BaLaCuSe4 in #107 / PBEsol / conventional cell volume (14 atoms) 340.1 Å³